r²SCAN+rVV10 predicts that Rb2TiNbSe4 (space group P3m1) has a bulk modulus of 58 GPa.
r²SCAN predicts that SrAuSn2 (space group P21/m) has a bulk modulus of 55 GPa.
r²SCAN gives Sr2PtP2 (space group C2/m) a bulk modulus of 69 GPa.
r²SCAN predicts that BaCu9Sn4 (space group I4/mcm) has a bulk modulus of 100 GPa.
r²SCAN+rVV10 gives RhAsS4 (space group C2/m) a bulk modulus of 47 GPa.
r²SCAN gives ScPd5Si (space group P4/mmm) a bulk modulus of 170 GPa.
r²SCAN gives Cd5(BO3)3F (space group Cm) a bulk modulus of 112 GPa.
r²SCAN predicts that MnAl2Se2S2 (space group C2) has a bulk modulus of 42 GPa.